Crystal & Space group & Functional & R at λ = 450 nm [%] & R at λ = 550 nm [%] & R at λ = 633 nm [%] & R at λ = 650 nm [%] \\
\hline
Mg1 Y5 & P4/mmm & r²SCAN & 49 & 50 & 50 & 51 \\
Ge1 In1 Y2 & P21/m & r²SCAN & 45 & 42 & 40 & 41 \\
La5 N1 S4 & R-3m & r²SCAN & 17 & 11 & 43 & 52 \\
Nb1 Ni1 Ta1 & Fddd & r²SCAN & 56 & 57 & 59 & 60 \\
Ni2 Si1 Zr1 & P63/mmc & r²SCAN & 43 & 47 & 40 & 39 \\
As3 Ge1 Hf6 P2 & C2/m & r²SCAN & 42 & 43 & 45 & 46 \\
Er1 Li1 Sn1 & P63mc & r²SCAN & 40 & 50 & 55 & 54 \\
Ca2 Rh12 Si7 & P-3 & r²SCAN & 51 & 55 & 57 & 58 \\